Computed values

Ba2YCu2CoO7 (space group Pmmm) was studied in r2SCAN, where its net moment equals 0.00 μB/formula unit.
MnTe (space group Fm-3m) was studied in r2SCAN (remark: not the ground state), where its net moment per formula unit equals 4.77 μB.
Within r2SCAN, orthorhombic BKLi2O3 (space group Pnma, #62) is found to have a net magnetic moment per formula unit of 0.00 μB.
Within HSE06, orthorhombic CaMoO3 (space group Pnma, #62) is found to have a net moment per formula unit of 0.00 μB.
cubic In24Sn5 (space group I-43m, #217) was studied in r2SCAN, where its total magnetic moment per formula unit equals 0.00 μB.
NiAs-type PtSb was studied in r2SCAN+rVV10, where its net magnetic moment equals 0.00 μB/formula unit.
Within r2SCAN+U, Mn2Au2O5 (space group C2) is found to have a magnetic moment per formula unit of 0.00 μB.
cubic FeSi (space group Fm-3m, #225) was studied in LDA (remark: not the ground state), where its magnetic moment equals 0.00 μB per formula unit.
Within r2SCAN, MgFeGe4 (space group I4/mcm) is found to have a net moment per formula unit of 0.00 μB.
Within r2SCAN, triclinic Cl2F3NRe (space group P-1, #2) is found to have a net moment per formula unit of 0.00 μB.
Within r2SCAN, hexagonal O6SnSr2W (space group P63/mcm, #193) is found to have a magnetic moment of 0.00 μB/formula unit.
cubic F6GaIn2Li (space group Fm-3m, #225) was studied in r2SCAN, where its total spin moment equals 0.00 μB/formula unit.
rhombohedral Co4GaGe3 (space group R3, #146) was studied in r2SCAN, where its total magnetic moment equals 3.00 μB/formula unit.
tetragonal Al2BaSe4 (space group I-4, #82) was studied in r2SCAN+rVV10, where its total spin moment equals 0.00 μB/formula unit.
trigonal B4N3Ti5 (space group P-3m1, #164) was studied in r2SCAN, where its magnetic moment per formula unit equals 0.00 μB.
Th3InN (space group Pm-3m) was studied in r2SCAN, where its net magnetic moment equals 0.00 μB/formula unit.
Within N12, tetragonal Ni2Si2Sm (space group I4/mmm, #139) (remark: other calculations of this phase find no net moment) is found to have a magnetic moment of 5.71 μB/formula unit.
Within AM05, NiAl2S4 (space group C2/m) is found to have a magnetic moment of 0.00 μB/formula unit.
monoclinic Al2MgO6Si (space group P2/c, #13) was studied in r2SCAN, where its magnetic moment per formula unit equals 0.00 μB.
triclinic In15S48SbSc16 (space group P1, #1) was studied in HSE06+D3, where its total magnetic moment equals 0.00 μB/formula unit.
HfPtVS6 (space group P312) was studied in rMGGAC (remark: another spin order may be lower), where its net moment equals 1.00 μB per formula unit.
Within r2SCAN, monoclinic HgLi5Mg4 (space group P2/m, #10) is found to have a net magnetic moment of 0.00 μB per formula unit.
monoclinic BiCl6Cs2Tl (space group P21/c, #14) was studied in r2SCAN+rVV10, where its total magnetic moment equals 0.00 μB per formula unit.
tetragonal MnTi2W2 (space group I4/mmm, #139) was studied in r2SCAN, where its magnetic moment equals 1.8 μB per formula unit.